Calculated properties

CrNb3W4 (P4/mmm)
functional: DFT-r2SCAN
shear modulus: 93.6 GPa
Young's modulus: 250 GPa
Poisson ratio: 0.34
density: 13.8 g/cm³
hydrostatic bulk modulus: 254 GPa
universal anisotropy index: 0.29

AlO8RbS2 (P-3)
functional: DFT-r2SCAN
volume: 13.6 Å³ per atom

V(110) in contact with HfO2(111) (baddeleyite structure)
functional: r2SCAN+rVV10 with HSE06 band edges
electron barrier: 1.33 eV

AlMn2 (P-62m)
functional: SCAN+rVV10
remark: doubtful: it includes the strain energy of another functional's geometry
formation energy: 0.05 eV per atom

monazite-type AsNdO4, (011) facet
functional: DFT-r2SCAN
remark: 4f levels left out
surface semilocal electron affinity: 2.71 eV
surface semilocal ionisation energy: 7.76 eV

P2RhSi3 (P1)
functional: DFT-r2SCAN
mean Bader basin volume (Rh): 18.6 Å³
mean Bader basin volume (Si): 12.1 Å³
mean Bader basin volume (P): 22.3 Å³

AuIn2Pd2 (I4mm)
functional: DFT-HSE06
formation energy: -0.36 eV per atom

Y2Ru3CoSi4 (P-4m2)
functional: DFT-PBEsol
density of states within about 0.4 eV of the Fermi level: 0.504 states/eV per atom

Al2S2Se (I4_1md), electron carriers
functional: HSE06+SOC
highest power factor over relaxation time (with a coefficient of at least 100 microvolt per K, 600 K): 6.8 ×10¹⁰ W/(m K² s)
highest power factor over relaxation time (with a coefficient of at least 100 microvolt per K, 900 K): 13 ×10¹⁰ W/(m K² s)

Br4Cs2F2W (I4/mmm)
functional: DFT-HSE06
theoretical band gap: 1.79 eV

ScGa6Al (P4/mmm)
functional: DFT-r2SCAN
unscreened plasma energy of free electrons: 6.81 eV
least unscreened plasma energy over polarisations: 6.71 eV
lowest plasmon: 14.34 eV
plasmonic quality −ε1/ε2 at 633 nm: 1.0
sunlight absorbed by an opaque piece: 19 %
daylight through a 10 nm film: 9 %

Ca5Ir2Zn5 (C2/m)
functional: DFT-r2SCAN
mean Bader basin volume (Ca): 15.2 Å³
mean Bader basin volume (Ir): 31.4 Å³
mean Bader basin volume (Zn): 28.3 Å³